{"formula": "trigonal Te", "sg": "P3121", "xc": "r²SCAN+rVV10", "average net Bader charge per Te atom [e]": 0.00}
{"formula": "K3TlTe4", "sg": "#71", "xc": "r²SCAN+rVV10", "volume per atom [Å^3/atom]": 41.8}
{"formula": "Fr2PCl7", "sg": "Fm-3m", "xc": "r²SCAN + SOC", "VB spin splitting [meV]": 0.00, "spin-splitting coefficient αVB [eV Å]": 0.00, "SOC-induced conduction-band spin splitting [meV]": 0.00, "spin-splitting parameter α of the conduction band [eV Å]": 0.00}
{"formula": "C40H24F4N2O8Rh2", "sg": "#2", "xc": "HSE06", "calculated VBM–CBM gap [eV]": 2.08}
{"formula": "BaSrAgGe", "sg": "#216", "xc": "r2SCAN", "intensity reflection coefficient at 450 nm [%]": 61, "intensity reflection coefficient at 550 nm [%]": 46, "intensity reflection coefficient at 633 nm [%]": 42, "intensity reflection coefficient at 650 nm [%]": 44}
{"formula": "Mg3Ga12Al", "sg": "P4/mmm", "xc": "r2SCAN", "bulk elastic modulus [GPa]": 60}
{"formula": "Ce4B3C5", "sg": "#25", "xc": "MS-B86bl", "density of states within about 0.4 eV of the Fermi energy [states/eV per atom]": 0.726}
{"formula": "Y3CoNi2", "sg": "#123", "xc": "HSE06", "minimum optical phonon frequency ω_min at the Γ point (imaginary modes negative) [1/cm]": 74.40}
{"formula": "Mg2LaYPd2Si4", "sg": "#21", "xc": "PBEsol", "ΔHf [eV/atom]": -0.79}
{"formula": "ZnInGaO4", "sg": "#160", "case": "silver incorporated on the indium sublattice, at the defect's most favorable μ limit", "xc": "r²SCAN with HSE06 band edges", "formation energy at the VBM for charge state -1 [eV]": 4.21, "formation energy at the VBM for charge state -2 [eV]": 7.13}
{"formula": "InAl5SbAs5", "sg": "#156", "case": "at 2 GPa", "xc": "HSE06", "dilatation ΔV/V [%]": -2.721}
{"formula": "BaRh3Ge6", "sg": "#63", "xc": "r2SCAN", "free-carrier plasma energy without interband screening [eV]": 3.22, "minimum unscreened plasma energy over polarizations [eV]": 1.54, "lowest plasmon energy [eV]": 15.52, "solar absorptance of an opaque sample [%]": 49, "VLT (10 nm film) [%]": 28, "spectral width of the hyperbolic regime [eV]": 0.12}